First-principles data

## body-centered tetragonal In, at 2 GPa
GGA-PBEsol results
remark: doubtful: the k-mesh, or the interpolation on it, may be too coarse
lattice constant a: 3.172 Å
lattice constant c: 4.884 Å
mean distance to the nearest neighbour: 3.172 Å
shortest distance from In to its first shell of neighbours: 3.172 Å
longest distance from In to its first shell of neighbours: 3.316 Å
observed: In (tetragonal, I4/mmm) at ambient pressure: a = 3.251, c = 4.947 Å (299 K)

## LiZrRuSn in F-43m
a learned potential, harmonic, on a structure that the potential relaxed and DFT didn't results
lowest optical phonon at Γ (negative if imaginary) by a learned potential: 148 cm⁻¹
highest phonon at Γ without the LO shift by a learned potential: 401 cm⁻¹
lowest phonon among the waves that double the cell (negative if imaginary) by a learned potential: 95 cm⁻¹
most imaginary phonon (negative, or 0 if there is none) by a learned potential: 0 cm⁻¹
top of the phonon spectrum by a learned potential: 407 cm⁻¹
mean phonon frequency by a learned potential: 205 cm⁻¹